copper magnesium titanium sulfide (Cu2MgTiS4) (I-42m)
functional: r²SCAN
wavenumber of the highest-lying longitudinal polar phonon: 454 cm⁻¹

hexagonal O3Y2 (P-3m1)
functional: r²SCAN
wavenumber of the highest-lying longitudinal polar phonon: 649 cm⁻¹

Ba2MgBiSb (Cmc21)
functional: r2SCAN and r2SCAN+rVV10
wavenumber of the highest-lying longitudinal polar phonon: 236 cm⁻¹

BaAgScTe3 (P21/m)
functional: r2SCAN and r2SCAN+rVV10
wavenumber of the highest-lying longitudinal polar phonon: 239 cm⁻¹

CaO12S3Ti (R3c)
functional: r²SCAN
wavenumber of the highest-lying longitudinal polar phonon: 1326 cm⁻¹

InMg2O6Sb (R3)
functional: r²SCAN
wavenumber of the highest-lying longitudinal polar phonon: 729 cm⁻¹

RbMnF4·H2O (C2/c)
functional: r2SCAN+U and HSE06
wavenumber of the highest-lying longitudinal polar phonon: 3621 cm⁻¹

NASICON-type NaO12P3Sn2 (R-3)
functional: r²SCAN
wavenumber of the highest-lying longitudinal polar phonon: 1262 cm⁻¹

Al3ClNa4O12Si3 (P-43n)
functional: r²SCAN
wavenumber of the highest-lying longitudinal polar phonon: 1071 cm⁻¹

neodymium copper tin sulfide (Nd3CuSnS7) (P6_3)
functional: r²SCAN
wavenumber of the highest-lying longitudinal polar phonon: 394 cm⁻¹

F5O2Y3 (Pnma)
functional: r²SCAN
wavenumber of the highest-lying longitudinal polar phonon: 626 cm⁻¹

HN2P (P2_12_12_1)
functional: r²SCAN
wavenumber of the highest-lying longitudinal polar phonon: 3444 cm⁻¹